DFT-PBEsol run on monoclinic Cu₂SiS₃ (Cc, No. 9), uniaxially strained by +2.4% along [001] finished: lowest optical phonon at the zone centre (negative if imaginary) = 71.58 cm⁻¹
DFT-r2SCAN run on Mg₂NH (R3̄m, No. 166) finished: lowest optical phonon at the zone centre (negative if imaginary) = 297.3 cm⁻¹
DFT-r2SCAN run on CsAlSe3 (Cc) finished: lowest optical phonon at the zone centre (negative if imaginary) = 28.18 cm⁻¹
MACE-MPA-0 (machine-learned potential) run on MnPd2In (Fm-3m), +0.75% biaxial strain in the (001) plane finished: lowest optical phonon at the zone centre (negative if imaginary) = 110.6 cm⁻¹
DFT-HSE06 run on Ti₂Sn₂Te₃SSe₄ (P1, No. 1), +1.2% shear deformation between [010] and [001] finished: lowest optical phonon at the zone centre (negative if imaginary) = 30.45 cm⁻¹
DFT-HSE06 run on LiMn2IO6 (R3) finished: lowest optical phonon at the zone centre (negative if imaginary) = 96.21 cm⁻¹
DFT-r2SCAN run on BaAuSn (P6₃/mmc, No. 194) finished: lowest optical phonon at the zone centre (negative if imaginary) = 37.93 cm⁻¹
PET-OMAD-S (machine-learned potential) run on AgInSe₂ (R3̄m, No. 166), +1.5% strain along [11̄00], no Poisson relaxation finished: lowest optical phonon at the zone centre (negative if imaginary) = 54.64 cm⁻¹
DFT-r2SCAN run on TaPt (Pmma), -1% uniaxial strain along [001] finished: lowest optical phonon at the zone centre (negative if imaginary) = 56.76 cm⁻¹
DFT-PBEsol run on HfZrGe2O8 (Cm), at 5 GPa finished: lowest optical phonon at the zone centre (negative if imaginary) = 86.49 cm⁻¹, mean electronic relative permittivity = 4.219, long-wavelength refractive index (mean over directions) = 2.054
DFT-r2SCAN run on Cs2CaH2F2 (I4/mmm) finished: lowest optical phonon at the zone centre (negative if imaginary) = 52.10 cm⁻¹, mean electronic relative permittivity = 2.641, long-wavelength refractive index (mean over directions) = 1.625, birefringence (extraordinary less ordinary index) = -0.009
DFT-r2SCAN run on CdPt2Si2 (C2/m), on the lattice of MgPt2Si2 finished: lowest optical phonon at the zone centre (negative if imaginary) = 67.92 cm⁻¹